Calculated properties

Zr2Nb2AlGa (space group #129), 2/2 superlattice by DFT (PBEsol) => reflectivity at 589 nm 49.43 %, optical constant n at 589 nm 3.289, extinction coefficient k at 589 nm 2.761, optical constant n at 193 nm 1.549, extinction coefficient k at 193 nm 2.083
W2MoS2Se2Te2 (space group P3m1), +3% biaxial strain in the (0001) plane by DFT-LDA => reflectivity at 589 nm 39.91 %, optical constant n at 589 nm 4.208, extinction coefficient k at 589 nm 0.942, optical constant n at 193 nm 1.780, extinction coefficient k at 193 nm 1.971
Sc6GaSi (space group #187) by DFT (PBEsol) => reflectivity at 589 nm 55.23 %, optical constant n at 589 nm 2.263, extinction coefficient k at 589 nm 3.094, optical constant n at 193 nm 1.201, extinction coefficient k at 193 nm 2.440